PSc3Te2 (space group I4/mmm), same cell size and shape as In3PTe2; DFT (r2SCAN) (remark: doubtful: it relaxed to a cell whose proportions differ from the given one's by over 8%); lowest optical phonon at the zone centre (negative if imaginary): 45.29 cm⁻¹
P213 RhSi (110) deposited on Pm-3m KTaO3 (110); r2SCAN+rVV10; shortest distance across: 1.65 Å; interface dipole: 1.21 eV
Ga4InSc5 (space group P4/mmm); DFT (r2SCAN); absorption of a small sphere in water (400 to 700 nm): 14 μm²/μm³; absorption of a small sphere in water (700 to 1350 nm): 3.9 μm²/μm³
TaRu5Si4 (space group P4/mmm), at 4 GPa; hybrid DFT (HSE06); lowest optical phonon at the zone centre (negative if imaginary): -36.46 cm⁻¹
B2Ni3Sc (space group Imma); DFT (r2SCAN); elastic constant (C11): 454 GPa; elastic constant (C12): 97.4 GPa; elastic constant (C13): 142 GPa; elastic constant (C22): 383 GPa; elastic constant (C23): 146 GPa; elastic constant (C33): 377 GPa
Ag2AsSe5 (space group P1); r2SCAN+rVV10; elastic constant (C45): -1.1 GPa; elastic constant (C46): -2.6 GPa; elastic constant (C56): 0.6 GPa
HfPt on an Al2O3 substrate; DFT (r2SCAN) (remark: a learned potential made the glass; this method failed a lab check: effective work function on HfO₂); effective work function: 3.95 eV
S2SbSc4 (space group Cmcm); DFT (r2SCAN); volume: 20.4 Å³/atom
NaBa4Sb3O12 (space group Im-3m), Ba vacancy; r2SCAN with HSE06 band edges; emission width at 300 K (electron capture at charge -1): 0.63 eV
AgAl2Zr2 (space group P4/mbm); SevenNet-l3i5 (machine-learned potential) (remark: doubtful: it relaxed to a cell whose proportions differ from the given one's by over 8%; without LO-TO splitting); highest zone-center phonon frequency: 372 cm-1
PtRhY (space group Imma), neutral Rh-on-Pt antisite, supercell size: 36 atoms; r2SCAN+SOC; density of states within about 0.4 eV of the Fermi level: 0.698 states/eV per atom
Au3InMg (space group Cm); DFT (r2SCAN); states at Fermi level with spin-orbit coupling: 0.23 per eV per atom
CuHfInS4 (space group Imma), electrons in the conduction band; HSE06+SOC; highest power factor over relaxation time (300 K): 3.2 ×10¹⁰ W/(m K² s); highest power factor over relaxation time (600 K): 10 ×10¹⁰ W/(m K² s); highest power factor over relaxation time (900 K): 20 ×10¹⁰ W/(m K² s)
delafossite AgAlO2 (space group R-3m), Ag vacancy diffusion, ion charge: 1, path: the easiest; r2SCAN on a learned potential's paths; migration barrier: 0.65 eV
D019 InNi3; DFT (r2SCAN); log moment slope with log volume: 1.89; hydrostatic bulk modulus: 166 GPa
Ra2S4U (space group Pbam); r2SCAN+rVV10; mean Bader charge (Ra): 1.51 e; mean Bader charge (U): 2.15 e; mean Bader charge (S): -1.29 e
Ba2CaCuF14Ga2 (space group C2/c); DFT (r2SCAN); elastic constant (C46): 0.8 GPa
PbGeTe4 (space group I422); DFT-PBEsol; volume: 29.7 Å³/atom
Ga2Sc3Zn (space group P-3m1); DFT (r2SCAN); colour CIELAB (L*): 80; colour CIELAB (a*): 1; colour CIELAB (b*): 3; colour CIELAB (C*): 3
Al3InTi2 (space group Cmmm); DFT-PBEsol; lowest optical phonon at the zone centre (negative if imaginary): 142.8 cm⁻¹; electron-phonon coupling constant λ: 0.198; electrons' mean free path at 300 K: 11.10 nm
CaMnGe2O6 (space group C2/c), at 300 K; r2SCAN+U; lattice thermal conductivity (a): 4.4 W/(m K); lattice thermal conductivity (b): 3.3 W/(m K); lattice thermal conductivity (c): 6.0 W/(m K)
Br2F8Ni (space group P-1); r2SCAN+rVV10; hole mass (at 12° from c): 44 m_e
CrMoN5Sc2 (space group P3m1); DFT (r2SCAN); formation energy: -1.25 eV/atom
B3HoLi6O9 (space group P21/c), O vacancy, Wyckoff 4e, x = 0.41, y = 0.55, z = 0.32; r2SCAN with HSE06 band edges (remark: 4f levels left out); transition level above valence band (+2/+1): 3.02 eV; transition level below conduction band (+2/+1): 3.57 eV; transition level above valence band (+1/0): 3.38 eV; transition level below conduction band (+1/0): 3.21 eV; transition level above valence band (0/-1): 6.12 eV; transition level below conduction band (0/-1): 0.47 eV